Within r2SCAN+rVV10 shifted to the HSE06 gap, AgF$_{11}$Pd$_{2}$ (Ibam) is found to have an absorption threshold for vertical transitions at α = 10 μm⁻¹ of 1.08 eV and an ideal solar cell efficiency η (thickness L = 0.5 μm, direct absorption) of 29.1 %.
CaCeReH6 (F-43m) was studied in r2SCAN shifted to the HSE06 gap, where its absorption threshold for vertical transitions at α = 10 μm⁻¹ equals 2.90 eV, its 589 nm absorption coefficient due to k-conserving transitions equals 0.00 per μm and its ideal solar cell efficiency η (thickness L = 0.5 μm, direct absorption) equals 3.4 %.
Tl2TeCl6 (Fm-3m) was studied in r2SCAN+rVV10 shifted to the HSE06 gap, where its absorption threshold for vertical transitions at α = 10 μm⁻¹ equals 3.47 eV, its 589 nm absorption coefficient due to k-conserving transitions equals 0.00 per μm and its ideal solar cell efficiency η (thickness L = 0.5 μm, direct absorption) equals 1.8 %.